DFT results

compound & space group & functional & result \\
\hline
AuPdRhV & P4mm & r2SCAN meta-GGA & mean atomic volume 15.0 Å3/atom \\
CsSb4O6Cl & P6/mmm & r2SCAN+rVV10 & minimum Sb–O interatomic distance 1.97 Å; minimum Cs–O interatomic distance 3.36 Å; minimum Sb–Cl interatomic distance 3.84 Å \\